{"formula": "ordered In0.5Al0.5As", "sg": "R3m, #160", "case": "Al-site vacancy (V_Al)", "xc": "r2SCAN+rVV10 with HSE06 band edges", "remark": "further charges may be stable", "unpaired electron count at charge +1": 0.00, "unpaired electron count at charge 0": 1, "unpaired electron count at charge -3": 0.00}
{"formula": "Li2InGaO4", "sg": "I-4, #82", "case": "at 3 GPa", "xc": "PET-OMat-S+D3(BJ) (machine-learned potential)", "minimum optical phonon frequency ω_min at the Γ point (imaginary modes negative) [cm-1]": 148.6}
{"formula": "Ti2MnCu", "sg": "Fm-3m, #225", "case": "double counting: fixed, bands: pbesol, kelvin: 600", "xc": "PBEsol+DMFT at 600 K with a fixed double counting", "magnetic-ion PDOS normalized to the total DOS at the poorer DMFT gap edge (0 when the gap is absent or determined by a wide band) [%]": 0.00}
{"formula": "C3H4I2O2", "sg": "P21/c", "case": "at 1.5 GPa", "xc": "HSE06+D3", "calculated minimum direct band gap [eV]": 3.728}
{"formula": "Sc3Rh2PdSn3", "sg": "P-62m, #189", "xc": "r2SCAN", "bandgap calculated with spin–orbit coupling (SOC) [eV]": 0.00}
{"formula": "MgCoPdO3", "sg": "P2/m, #10", "case": "no spin", "xc": "r2SCAN+U", "volumetric mass density [g/cc]": 6.60, "density of states at the Fermi energy [per eV per atom]": 0.077}
{"formula": "SrCa2In2N4", "sg": "C2/m", "xc": "HSE06", "mean atomic volume [Å³/atom]": 17}
{"formula": "LiCuSnS3", "sg": "P21/m, #11", "xc": "r2SCAN", "ΔE_hull [meV atom⁻¹]": 57, "cohesive energy (E_coh) [eV atom⁻¹]": 3.62, "volumetric mass density [g/cc]": 4.06, "energy of formation including the spin-orbit interaction [eV atom⁻¹]": -0.687}
{"formula": "TlB3O5", "sg": "C2/c, #15", "case": "N dopant on an O site (N_O)", "xc": "r2SCAN, against HSE06's band edges", "dopant acceptor level above the VBM [eV]": 1.96, "min(ET − EV, EC − ET) for the deepest defect level [eV]": 1.96}
{"formula": "La2Ni2Zn", "sg": "P4/mbm", "xc": "r2SCAN", "⟨V_Bader⟩(La) [Å^3]": 22.5, "⟨V_Bader⟩(Ni) [Å^3]": 19.0, "⟨V_Bader⟩(Zn) [Å^3]": 22.8}
{"formula": "cuprite Cu2O (110)/cubic InAs (110) heterostructure", "xc": "r2SCAN+rVV10 with HSE06 band edges", "ΔEv (film relative to the substrate) [eV]": -0.31, "ΔEc (film relative to the substrate) [eV]": 1.35}
{"formula": "Rb3Ac(AsO4)2", "sg": "P-3m1, #164", "xc": "r2SCAN", "m*_DOS (electrons) [m_e]": 0.43, "electron effective density of states (Nc) at 300 K [cm⁻³]": 7.1e+18, "splitting between the lowest and second-lowest conduction bands [eV]": 1.67, "hole effective mass [m_e]": 6.3, "hole density-of-states effective mass [m_e]": 11, "300 K effective density of valence-band states NV [cm⁻³]": 9.3e+20}